Crystal; Space group; Theory; Np magnetic moment [Bohr magnetons]
K2Np2Se5; Cmce; r2SCAN+rVV10; 3.11